Simulation summary

- CeSi2 (#141): N12-SX near-Fermi-level density of states (DOS, window half-width ≈ 0.2 eV) 0.716 states/eV per atom
- orthorhombic Ca3GeO(110)/trigonal La2O3(0001) heterojunction: r2SCAN+rVV10 with HSE06 band edges VBO (film − the substrate) 4.33 eV, CBO (film − the substrate) -0.336 eV
- Pb3AgK5I12 (#6): HSEsol E_f -1.09 eV atom⁻¹
- TcTlKBr6 (#163): r2SCAN+rVV10 valence-band separation E_v1 − E_v2 within the VBM spin channel 0.34 eV
- pyrochlore Pt2Bi2O7, bismuth-on-platinum antisite (Bi(Pt)): r2SCAN with HSE06 band edges (0/-) defect level below the bottom of the conduction band 1.04 eV
- SnAuNi2 (#225): DFT-PBEsol (remark: without LO-TO splitting) top zone-centre optical mode 200 cm^-1
- Bi2Pt2ZrMg (#122): DFT (r2SCAN) Mg phonon band center 198 cm^-1, Zr phonon band center 173 cm^-1, Pt phonon band center 103 cm^-1, Bi phonon band center 104 cm^-1
- K3SbO4 (#218), -4.5% biaxial strain parallel to (001), zero out-of-plane strain: SCAN electron effective mass m* 0.49 m0